Simulation summary

formula  case  theory  remark  result
cubic Au (111)/tetragonal MgF₂ (100) stack  -  r2SCAN+rVV10 with HSE06 band edges  this method failed a lab check: a barrier's change between two metals on one substrate  electron injection barrier 3.39 eV; hole injection barrier 6.24 eV
tetragonal Hf₂Ge (112)/trigonal PtS₂ (0001) stack  -  r2SCAN+rVV10 with HSE06 band edges  this method failed a lab check: a barrier's change between two metals on one substrate  electron injection barrier 0.76 eV; hole injection barrier 0.44 eV
WIr₃/Ga₂AsP (001) stack  -  r2SCAN with HSE06 band edges  this method failed its lab check  electron injection barrier 0.99 eV; hole injection barrier 0.82 eV
Mg substituting for Ga at the As-terminated ErAs(001)/GaAs(001) interface  1.56×10¹⁴ per cm²  HSE06  the Fermi level reaches a band edge; an idealized interface; the same calculation in r2SCAN failed its lab check on Si and Ge  electron barrier height 1.35 eV; valence-band Schottky barrier 0.00 eV
Im-3m Nb(110) on R3c ZnSnO3(11-20)  -  r2SCAN+rVV10 with HSE06 band edges  this method failed a lab check: a barrier's change between two metals on one substrate  electron injection barrier -0.32 eV; hole injection barrier 3.46 eV
TiAl/N-terminated diamond (110) stack  -  r2SCAN with HSE06 band edges  this method failed its lab check  electron injection barrier 2.82 eV; hole injection barrier 2.48 eV
cubic HoMg (110)/trigonal Te (10-10) stack  -  r2SCAN+rVV10 with HSE06 band edges  this method failed a lab check: a barrier's change between two metals on one substrate; 4f levels left out  electron injection barrier 0.45 eV; hole injection barrier -0.04 eV
cubic Ca (100)/tetragonal Cu₂HgGeS₄ (001) stack  -  r2SCAN+rVV10 with HSE06 band edges  this method failed a lab check: a barrier's change between two metals on one substrate  electron injection barrier 0.0186 eV; hole injection barrier 1.06 eV